{"compound": "TiTaCu", "space_group": "P4/nmm", "method": "DFT-r2SCAN", "ratio of the second-greatest to the greatest of the three principal plasma energies": 1, "share of sunlight that a flat surface absorbs [%]": 40, "transmittance of daylight through a film 200 nm thick [%]": 0.00, "plasmonic quality −ε1/ε2 at 555 nm": 0.09, "reflectance at 555 nm [%]": 57, "contrast of the reflectance between polarisations at 555 nm [points]": 5}
{"compound": "Cu10Si3", "space_group": "P-43m", "method": "DFT-r2SCAN", "ratio of the second-greatest to the greatest of the three principal plasma energies": 1, "share of sunlight that a flat surface absorbs [%]": 31, "transmittance of daylight through a film 10 nm thick [%]": 19, "plasmonic quality −ε1/ε2 at 633 nm": 0.55, "reflectance at 633 nm [%]": 69, "contrast of the reflectance between polarisations at 633 nm [points]": 0}